First-principles data

NbVFe2Sb2 (space group Pm) by r2SCAN meta-GGA -> net moment 0.00 μB per formula unit
Ca2IrGe3 (space group P6/mmm) by DFT (PBEsol) -> magnetic moment 0.00 μB/formula unit